Computed values

1. niobium indium carbide MAX phase (Nb2InC) (space group P63/mmc): r²SCAN C_V at 50 K 19.2 J/(mol K), C_V at 100 K 47.6 J/(mol K), C_V at 200 K 72.4 J/(mol K), C_V at 298 K 83.6 J/(mol K), C_V at 600 K 94.8 J/(mol K), C_V at 1000 K 98.0 J/(mol K)
2. LiBH4·H2O (space group P21/c): r2SCAN+rVV10 phonon contribution to the entropy (T = 50 K) 7.2 J/(mol K), phonon contribution to the entropy (T = 100 K) 26.1 J/(mol K), phonon contribution to the entropy (T = 200 K) 68.4 J/(mol K), phonon contribution to the entropy (T = 298 K) 104.4 J/(mol K), phonon contribution to the entropy (T = 600 K) 190.8 J/(mol K), phonon contribution to the entropy (T = 1000 K) 272.7 J/(mol K)
3. Ti2InAl (space group P4/mmm): PBEsol+DMFT electronic specific-heat coefficient γ 13.008 mJ/(mol K²)
4. PtCoNi2Ge2 (space group P4mm): PBEsol+DMFT electronic specific-heat coefficient γ 14.028 mJ/(mol K²)